Simulation summary

Ba4HfS6 [R-3c] was studied in r2SCAN+rVV10, where its rms displacement of Ba along c at 298 K equals 0.098 Å, its Ba RMS displacement ⊥ c at 298 K equals 0.103 Å, its rms displacement of Hf along c at 298 K equals 0.076 Å, its Hf RMS displacement ⊥ c at 298 K equals 0.086 Å, its rms displacement of S along c at 298 K equals 0.094 Å and its S RMS displacement ⊥ c at 298 K equals 0.100 Å.
Within r²SCAN, ZrF4 [C2/c] is found to have a ΔH_f of -4.04 eV per atom. When it is measured, the formation enthalpy is -456.8 kcal/mol, or -3.962 eV/atom (β, monoclinic, single crystal, 298.15 K).
Within r2SCAN+U, Li2AcUF8 [I-4] is found to have an average volume per atom of 14.2 Å³ per atom.
A substitutional Ga impurity at the Sn site in Ba3Sn2 [P43212] (under the most favorable growth conditions for the defect) was studied in r2SCAN with HSE06 band edges, where its midgap formation energy equals 0.72 eV.
Within LDA, SnSiGe2 [Amm2] (remark: doubtful: it includes the strain energy of another functional's geometry) is found to have a ΔH_f of 0.06 eV per atom.
Within r2SCAN+rVV10, Sn–Si–In–O glass (23.3 at.% Sn, 7.8 at.% Si, 2.7 at.% In and 66.2 at.% O) (remark: a learned potential made the glass; this method failed its lab check; its conductivities tend to be low) is found to have an Allen-Feldman thermal conductivity at 600 K of 0.736 W/mK.
C12H14N2S6 [P-1] was studied in r2SCAN+rVV10, where its Pugh's ratio B/G equals 2.13, its longitudinal wave velocity equals 3.49 km s⁻¹, its shear-wave speed c_s equals 1.88 km s⁻¹, its Debye sound velocity v_D equals 2.10 km s⁻¹, its Θ_D equals 280 K and its minimum lattice contribution to the thermal conductivity equals 0.81 W/mK.
CP2OSe2 [P212121] was studied in rev-vdW-DF2, where its median photon energy of the optical transitions equals 2.615 eV, its polycrystalline shear modulus in the Voigt-Reuss-Hill approximation equals 5.03 GPa, its E_VRH equals 12.64 GPa and its Poisson's ratio (Voigt–Reuss–Hill average) equals 0.256.